Calculated properties

| compound | symmetry | functional | result |
|---|---|---|---|
| hexagonal Sc₃Mg₃CuGe₂ | P6̄2m | DFT (r2SCAN) | field gradient Vzz (Sc) -1.08 ×10²¹ V/m²; field gradient's asymmetry (Sc) 0.59; quadrupole coupling size (Sc) 5.75 MHz; highest NQR line (Sc) 1.19 MHz; field gradient Vzz (Mg) 0.71 ×10²¹ V/m²; field gradient's asymmetry (Mg) 0.37 |
| RbTlCu2Br4 | I222 | r²SCAN+rVV10 | field gradient Vzz (Cu) -6.92 ×10²¹ V/m²; field gradient's asymmetry (Cu) 0.02; quadrupole coupling size (Cu) 36.8 MHz; highest NQR line (Cu) 18.4 MHz; field gradient Vzz (Br) 19.7 ×10²¹ V/m²; field gradient's asymmetry (Br) 0.41 |